Simulation summary

According to r2SCAN, silver gold tin oxide (AgAuSnO2) [C2/c, #15] has a shear modulus (Hill average) of 19.21 GPa, a Young's modulus (Hill average) of 52.32 GPa, a Poisson's ratio (Hill average) of 0.362, a longitudinal speed of sound in a polycrystal of 3.152 km/s and a transverse speed of sound in a polycrystal of 1.466 km/s.
According to r2SCAN+rVV10, Y5InTe4 [I4/m] has a bulk modulus of 63 GPa.
According to r2SCAN, yttrium carbide (Y3C2) [R-3c, #167] has a magnetisation of 0.094 T and a spin polarisation at Fermi level of 26 %.
At the SOGGA level, VMnSb2O8(100) surface [Cmmm, #65] (9.7-Å-thick slab) shows a net moment of 0.28 μB per atom.
At the r2SCAN level, lanthanum cobalt palladium nitride (La2CoPdN) [P4/mmm, #123] shows an electrons per atom (filled shells, Pd 4d) of 9.3, a band centre from the Fermi level (filled shells, Pd 4d) of -3.18 eV, an electrons per atom (filled shells, N 2p) of 4.1 and a band centre from the Fermi level (filled shells, N 2p) of -4.19 eV.
At the HSE06 + SOC level, hole-type charge carriers in ordered Sr0.8Ca0.2O [I4/m, #87] shows a Seebeck coefficient at 600 K (doping 1e+18 per cm³) of 816 μV/K, a Seebeck coefficient at 600 K (doping 1e+19 per cm³) of 618 μV/K, a Seebeck coefficient at 600 K (doping 1e+20 per cm³) of 422 μV/K and a Seebeck coefficient at 600 K (doping 1e+21 per cm³) of 239 μV/K.
At the HSE06 level, a neutral Sc vacancy in ScPd5Te [P4/mmm] (28-atom cell, from the pure elements) (remark: doubtful: it includes the strain energy of another functional's geometry) shows a defect formation energy of 4.51 eV.
According to r2SCAN, the Ta-W-Mo compound Ta3W2Mo3 [Pmmm, #47] has a lattice constant a of 4.526 Å, a lattice constant b of 4.545 Å, a lattice constant c of 6.422 Å, a density of 15.06 g/cm³, a mean distance to the nearest neighbour of 2.769 Å and a shortest distance from Mo to its first shell of neighbours of 2.762 Å.
According to r2SCAN+U+rVV10, mercury manganese technetium oxide (HgMnTc2O8) [P-3m1, #164] has a mean electron mass of 4.80 electron masses.
At the r2SCAN level, Y4Zn2GaAl [R-3m] shows a plasma frequency of 3.07 eV, a rms Fermi velocity of 3.76 ×10⁵ m/s, a resistivity times mean free path of 22.6 ×10⁻¹⁶ Ω m², a lowest plasma frequency of 3.04 eV, a highest plasma frequency of 3.08 eV and a resistivity times mean free path along best axis of 22.2 ×10⁻¹⁶ Ω m².
According to r2SCAN+U, Cs2UI2Br4 [I4/mmm] has an energy above hull of 1 meV/atom and a density of 4.64 g/cm³.
At the r2SCAN with HSE06 band edges level, Ag vacancy in Ag7PS6 [P213] (site 12b at 0.02 0.35 0.32, in the growth that favours it most) shows a formation energy with Fermi level at valence band top (charge 0) of 1.04 eV and a formation energy with Fermi level at valence band top (charge -1) of 1.16 eV.
According to HSE06, calcium copper oxide (CaCuO2) [P4/mmm, #123] (+0.75% uniaxial deformation along [110]) has a lowest optical phonon at the zone centre (negative if imaginary) of 163.1 cm⁻¹.
According to SevenNet-0 (machine-learned potential), SrTiGe [P4/nmm] (remark: doubtful: it relaxed to a cell whose proportions differ from the given one's by over 8%; without LO-TO splitting) has a top optical phonon of 244 cm⁻¹.
According to MS2, CoPtO2 delafossite has a density of states within about 0.2 eV of the Fermi level of 0.133 states/eV per atom.
At the r2SCAN level, Ag2CdSnSe4 [Pmn21] shows a lattice thermal conductivity in its best direction at 300 K by the Boltzmann equation in r2SCAN of 0.68 W/(m K).